First-principles data

formula, space group, theory, remark, result
Sn2PtS2Se4, Cm, PBE+D3(BJ), -, unit-cell volume (Z = 2) 410.1 Å³
Nb5Pt, C2/m, OFR2, -, unit-cell volume (12 atoms) 206.3 Å³
Hf3Se2Te4, P-3m1, optB88-vdW, -, unit-cell volume (Z = 1) 265.0 Å³
CdBe3Se4, I-42m, r²SCAN+rVV10, -, unit-cell volume (16 atoms) 312.0 Å³; volume per atom 19.50 Å³
AgPu2S4, Fd-3m, r²SCAN+rVV10, -, unit-cell volume (56 atoms) 1444 Å³
BaNiS2, Cmcm, r²SCAN, -, unit-cell volume (16 atoms) 375.8 Å³; volume per atom 23.49 Å³
BaCaPdAl, R3m, r²SCAN+rVV10, -, "unit-cell volume (hexagonal axes, Z = 3) 398.2 Å³"
SrPtPdZn, R3m, MACE-MPA-0 (machine-learned potential), -, "unit-cell volume (hexagonal axes, 12 atoms) 269.2 Å³"
AgCuAl2Se4, Amm2, HSE06, -, unit-cell volume (Z = 2) 372.5 Å³
Ti2Nb2VN5, P3m1, MS-PBEl, -, unit-cell volume 100.1 Å³; number of atoms in the cell 10; volume per atom 10.01 Å³
Y2MnCo2, Immm, r²SCAN, doubtful, unit-cell volume (10 atoms) 188.1 Å³
Au2B2S2TeSe, C2, r²SCAN, -, unit-cell volume (16 atoms) 303.8 Å³
MoBO3, P63/m, HSE06, -, unit-cell volume (Z = 2) 116.4 Å³
WSi3C4, R3m, PBEsol, -, "unit-cell volume (hexagonal axes, 24 atoms) 262.7 Å³; volume per atom 10.95 Å³"
Sn2PbCd2S5, C2/m, PET-MAD-S 1.6+D3(BJ) (machine-learned potential), -, unit-cell volume (Z = 2) 459.2 Å³
Ru3Mo3Al2, R32, LDA, -, unit-cell volume (hexagonal axes) 337.0 Å³; number of atoms in the cell 24